First-principles data

r2SCAN run on Mg5Ni6Ge (Immm) finished: Bader volume averaged over Mg sites = 5.3 Å³, Bader volume averaged over Ni sites = 19.7 Å³, Bader volume averaged over Ge sites = 15.3 Å³
r2SCAN+rVV10 run on tetragonal Cs2NbI4Cl2 (#139) finished: Bader volume averaged over Cs sites = 38.5 Å³, Bader volume averaged over Nb sites = 14.2 Å³, Bader volume averaged over I sites = 48.1 Å³, Bader volume averaged over Cl sites = 33.3 Å³
r2SCAN run on monoclinic Y6C3Se2 (#12) finished: Bader volume averaged over Y sites = 17.3 Å³, Bader volume averaged over C sites = 22.3 Å³, Bader volume averaged over Se sites = 32.5 Å³
r2SCAN run on monoclinic Ti5TaC5 (#12) finished: Bader volume averaged over Ti sites = 9.8 Å³, Bader volume averaged over Ta sites = 10.6 Å³, Bader volume averaged over C sites = 12.8 Å³